compound & symmetry & case & theory & remark & result \\
\hline
Ir-Cu-Al compound IrCuAl$_{2}$ & #67 & under an applied pressure of 1.5 GPa & r²SCAN & - & largest Ir–ligand distance in the first coordination shell 3.149 Å; ΔV/V -0.767 % \\
SiSe2 & P21/c & Se vacancy, site 4e at 0.16 0.03 0.2, in the growth that favours it most & r2SCAN+rVV10 with HSE06 band edges & further charges may be stable & ΔE$_{f}$(q = +2) with the Fermi energy at the VBM 0.61 eV; ΔE$_{f}$(q = +1) with the Fermi energy at the VBM 1.68 eV; ΔE$_{f}$(q = 0) with the Fermi energy at the VBM 1.09 eV \\